MgCl<sub>2</sub>(0001) on c-BN(100), lattice match 2 by r²SCAN+rVV10 -> interfacial work of separation 0.262 J/m2, shortest interfacial contact distance 2.98 angstrom, interface dipole -0.181 eV
ScRh<sub>3</sub>(110) on Sn<sub>2</sub>S<sub>3</sub>(101) by r²SCAN+rVV10 (remark: this method failed a lab check: work of separation) -> interfacial work of separation 2.55 J/m2